DFT results

| Formula | Space group | Case | Theory | Remark | Result | experimental value |
|---|---|---|---|---|---|---|
| BaSi2O2N2 | #60 | self-localized electron | DFT-r2SCAN | no self-trapped carrier was found | self-trapping energy E_ST 0.00 eV | - |
| t-ZrO2(001) covered by CaSb2O6(10-12) | - | - | r²SCAN+rVV10 with HSE06 band edges | - | ΔE_v (CaSb2O6 relative to ZrO2) 0.376 eV; ΔE_c (CaSb2O6 relative to ZrO2) -0.512 eV | - |
| ZnIn4P4S | #160 | electron transport | r²SCAN + spin-orbit coupling | - | Seebeck coefficient S at T = 300 K and doping concentration 1e+18 cm⁻³ -214 μV K⁻¹; Seebeck coefficient S at T = 300 K and doping concentration 1e+19 cm⁻³ -73 μV K⁻¹; Seebeck coefficient S at T = 300 K and doping concentration 1e+20 cm⁻³ -22 μV K⁻¹ | - |
| KF2H | #194 | - | DFT-PBEsol | - | wavenumber of the lowest-lying optical phonon at the Brillouin zone centre (negative if imaginary) 34.27 cm⁻¹; average ε_∞ 1.719; static refractive index n(0) averaged over directions 1.311; linear birefringence (e-ray index minus o-ray index) 0.047 | KF2H (I4/mcm): refractive index = 1.342 (single crystal, at 589 nm, along c) |